First-principles data

compound  symmetry  functional  remark  result
Ni3Fe  P63/mmc  r²SCAN  -  unit cell volume (Z = 2) 86.67 Å³
HfCu2Si2  P4/nmm  r²SCAN  -  unit-cell volume 141.1 Å³; number of atoms in the cell 10
Zn2TiGeN4  I-4  r²SCAN  -  cell volume 186.6 Å³; number of atoms in the cell 16
Sc2RhIrIn4  Amm2  r²SCAN  -  unit-cell volume (16 atoms) 325.4 Å³
Co2Pt3Cu  P4/mmm  r²SCAN  -  volume of the unit cell 80.25 Å³; number of atoms in the cell 6
TiZr2Ge  R-3m  PBE  not the ground state  unit cell volume (hexagonal axes) 230.9 Å³; number of atoms in the cell 12
GdIrO3  Pnma  r²SCAN  -  conventional cell volume 233.2 Å³; number of atoms in the cell 20
ScBr  R-3m  r²SCAN  -  unit cell volume (hexagonal axes, Z = 6) 321.7 Å³
B2 ScCu  -  PBEsol  -  unit cell volume 33.21 Å³; number of atoms in the cell 2; volume per atom 16.61 Å³
Ti4FeSb2  I4/mcm  r²SCAN  -  unit cell volume (28 atoms) 521.1 Å³
SrScH5  C2/c  r²SCAN  -  cell volume V (Z = 4) 314.2 Å³
ZnSe  Pmmn  HSE06  -  unit cell volume 302.2 Å³; number of formula units Z 6
HfV2SiC4  P3m1  PBEsol  -  unit-cell volume (Z = 1) 94.31 Å³; volume per atom 11.79 Å³
V2MoFe  Fm-3m  r²SCAN  -  conventional cell volume (16 atoms) 205.6 Å³
Al5P2As2N  R3m  PET-OMat-S (machine-learned potential)  -  conventional cell volume (hexagonal axes, 30 atoms) 590.7 Å³
Y2O2(CN2)  Fmmm  r²SCAN  -  conventional cell volume (Z = 4) 376.6 Å³; volume per atom 13.45 Å³
Li11N4H  P63mc  r²SCAN  -  volume of the conventional unit cell 275.5 Å³; number of formula units Z 2
Re3Ir  Pm-3m  PBEsol  -  unit cell volume 57.56 Å³; number of formula units Z 1
Mg3Au12In  P4/mmm  r²SCAN  -  unit cell volume 281.4 Å³; number of atoms in the cell 16
SrRhF6  R-3  PBEsol  doubtful: two programs disagree under PBEsol  conventional cell volume (hexagonal axes, 24 atoms) 401.0 Å³
Cs2AgGaCl6  Fm-3m  PBEsol  -  volume of the unit cell 1044 Å³; number of formula units Z 4
CrH2  Fm-3m  SevenNet-l3i5 (machine-learned potential)  not the ground state  unit cell volume 69.29 Å³; number of atoms in the cell 12; volume per atom 5.774 Å³
ZrP2  P6/mmm  CHGNet 0.3.0 (machine-learned potential)  -  conventional cell volume (Z = 1) 47.91 Å³
Zr5S8  R-3m  MACE-MPA-0 (machine-learned potential)  -  conventional cell volume (hexagonal axes) 831.5 Å³; number of atoms in the cell 39
LaAgAu3  Imm2  PET-OMat-S (machine-learned potential)  -  unit cell volume 221.9 Å³; number of formula units Z 2
CaNbO3  R-3c  AM05  -  volume of the conventional unit cell (hexagonal axes, Z = 6) 369.4 Å³
Li4TiS4  I-42m  PBEsol  -  volume of the conventional unit cell (18 atoms) 363.0 Å³
KNiO2  Pmmn  r²SCAN+U  -  volume of the conventional unit cell 111.9 Å³; number of formula units Z 2
TiMoNi2B2  P21/m  r²SCAN  -  unit cell volume 122.6 Å³; number of formula units Z 2
AlIn2Ga2P3As2  Cm  PBE  -  cell volume V 480.7 Å³; number of formula units Z 2
In4GeSb2Te  I-42m  r²SCAN+rVV10  -  cell volume (16 atoms) 535.4 Å³
Sn2Ge4Se2Te3S  Cm  HSE06  -  volume of the unit cell (24 atoms) 644.7 Å³